K2PbPuBr8 (P2/m, no. 10) by r2SCAN+rVV10 -> conduction-band density-of-states effective mass 13 m0, NC (300 K) 1.1e+21 cm^-3, gap to the next-higher conduction band in the same spin channel 0.19 eV, valence-band hole effective mass 3.5 m0, valence-band density-of-states effective mass 5.8 m0, effective density of states at the valence band edge at 300 K 3.5e+20 cm^-3
Na8Bi2Te (Immm, no. 71) by r2SCAN+rVV10 -> conduction-band density-of-states effective mass 0.088 m0, NC (300 K) 6.5e+17 cm^-3, CB1–CB2 separation 1.53 eV, valence-band hole effective mass 0.56 m0, valence-band density-of-states effective mass 1.2 m0, effective density of states at the valence band edge at 300 K 3.2e+19 cm^-3
neodymium oxyfluoride (Pnma, no. 62) by r2SCAN -> conduction-band density-of-states effective mass 2.5 m0, NC (300 K) 9.8e+19 cm^-3, CB1–CB2 separation 0.07 eV, valence-band hole effective mass 1.7 m0, valence-band density-of-states effective mass 2.8 m0, effective density of states at the valence band edge at 300 K 1.2e+20 cm^-3
C2H6AuO2PS2 (P-1, no. 2) by r2SCAN+rVV10 -> conduction-band density-of-states effective mass 4.0 m0, NC (300 K) 2e+20 cm^-3, CB1–CB2 separation 0.32 eV, valence-band hole effective mass 0.77 m0, valence-band density-of-states effective mass 4.9 m0, effective density of states at the valence band edge at 300 K 2.7e+20 cm^-3
K3Gd(BO3)2 (Pnnm, no. 58) by r2SCAN -> conduction-band density-of-states effective mass 0.40 m0, NC (300 K) 6.4e+18 cm^-3, gap to the next-higher conduction band in the same spin channel 0.68 eV, absolute energy difference between the majority- and minority-spin conduction band edges 0.05 eV, valence-band hole effective mass 2.4 m0, valence-band density-of-states effective mass 3.1 m0
AgMgVO4 (Pnma) by r2SCAN -> conduction-band density-of-states effective mass 2.4 m0, NC (300 K) 9.6e+19 cm^-3, CB1–CB2 separation 0.00 eV, valence-band hole effective mass 3.1 m0, valence-band density-of-states effective mass 8.9 m0, effective density of states at the valence band edge at 300 K 6.6e+20 cm^-3
Mg2Al3VS8 (R-3m, no. 166) by r2SCAN -> conduction-band density-of-states effective mass 6.3 m0, NC (300 K) 4e+20 cm^-3, gap to the next-higher conduction band in the same spin channel 0.96 eV, valence-band hole effective mass 9.4 m0, valence-band density-of-states effective mass 7.3 m0, effective density of states at the valence band edge at 300 K 4.9e+20 cm^-3
TlLa2NpO8 (P2/m, no. 10) by r2SCAN -> conduction-band density-of-states effective mass 12 m0, NC (300 K) 1e+21 cm^-3, CB1–CB2 separation 0.62 eV, valence-band hole effective mass 2.0 m0, valence-band density-of-states effective mass 2.0 m0, effective density of states at the valence band edge at 300 K 7e+19 cm^-3